With r²SCAN+rVV10 and r²SCAN, we obtain for InGaTe3 (Cc) (remark: signs depend on the cell's orientation) a piezoelectric strain coefficient d11 of -4.4 pC/N, a piezoelectric strain coefficient d12 of 3.0 pC/N, a piezoelectric strain coefficient d13 of 1.0 pC/N, a piezoelectric strain coefficient d15 of -3.4 pC/N, a piezoelectric strain coefficient d24 of 9.6 pC/N and a piezoelectric strain coefficient d26 of 7.5 pC/N.
With DFT-r2SCAN, we obtain for K3V5O14 (potassium pentavanadate) (P31m) (remark: signs depend on the cell's orientation) a piezoelectric strain coefficient d11 of 1.5 pC/N, a piezoelectric strain coefficient d15 of 43.1 pC/N, a piezoelectric strain coefficient d31 of -1.2 pC/N and a piezoelectric strain coefficient d33 of 18.6 pC/N.
With DFT-r2SCAN, we obtain for TeSe3O9 (Cc) (remark: signs depend on the cell's orientation) a piezoelectric strain coefficient d31 of -11.8 pC/N, a piezoelectric strain coefficient d32 of -4.3 pC/N, a piezoelectric strain coefficient d33 of 5.0 pC/N and a piezoelectric strain coefficient d35 of -11.8 pC/N.
With r²SCAN and HSE06, we obtain for CuAlCr4Se8 (F-43m) (remark: signs depend on the cell's orientation) a piezoelectric strain coefficient d14 of -0.2 pC/N.
Calculations on Mg2HgSe3 (Cc) with r²SCAN+rVV10 and r²SCAN (remark: signs depend on the cell's orientation) yield a piezoelectric strain coefficient d31 of 3.5 pC/N, a piezoelectric strain coefficient d32 of 3.2 pC/N, a piezoelectric strain coefficient d33 of -6.5 pC/N and a piezoelectric strain coefficient d35 of 0.3 pC/N.
Calculations on WMoTe2Se2 (P-6m2) with r²SCAN+rVV10 and r²SCAN (remark: signs depend on the cell's orientation) yield a piezoelectric strain coefficient d22 of 1.2 pC/N.
With r²SCAN+U and HSE06, we obtain for MnGaMoO6 (P42nm) (remark: signs depend on the cell's orientation) a piezoelectric strain coefficient d15 of -2.2 pC/N, a piezoelectric strain coefficient d31 of -0.5 pC/N and a piezoelectric strain coefficient d33 of 0.4 pC/N.
With r²SCAN+U and HSE06, we obtain for LiCrP2O7 (P21) (remark: signs depend on the cell's orientation) a piezoelectric strain coefficient d34 of 2.9 pC/N and a piezoelectric strain coefficient d36 of 0.2 pC/N.
Calculations on CdSe (cadmium selenide) (R3m) with r²SCAN+rVV10 and r²SCAN (remark: signs depend on the cell's orientation) yield a piezoelectric strain coefficient d15 of -11.2 pC/N, a piezoelectric strain coefficient d22 of 1.3 pC/N, a piezoelectric strain coefficient d31 of -3.8 pC/N and a piezoelectric strain coefficient d33 of 7.2 pC/N.
With DFT-r2SCAN, we obtain for BiB2O4(OH) (P31) (remark: signs depend on the cell's orientation) a piezoelectric strain coefficient d11 of -2.2 pC/N, a piezoelectric strain coefficient d14 of 10.8 pC/N, a piezoelectric strain coefficient d15 of -21.2 pC/N, a piezoelectric strain coefficient d22 of -1.4 pC/N, a piezoelectric strain coefficient d31 of -1.4 pC/N and a piezoelectric strain coefficient d33 of -17.0 pC/N.
With DFT-r2SCAN, we obtain for HgBeS2 (Cm) (remark: signs depend on the cell's orientation) a piezoelectric strain coefficient d31 of -0.3 pC/N, a piezoelectric strain coefficient d32 of -1.7 pC/N, a piezoelectric strain coefficient d33 of 1.4 pC/N and a piezoelectric strain coefficient d35 of -7.7 pC/N.
With r²SCAN+rVV10 and r²SCAN, we obtain for Ga2TeSe2 (Cc) (remark: signs depend on the cell's orientation) a piezoelectric strain coefficient d31 of 0.6 pC/N, a piezoelectric strain coefficient d32 of -5.2 pC/N, a piezoelectric strain coefficient d33 of 4.2 pC/N and a piezoelectric strain coefficient d35 of -0.9 pC/N.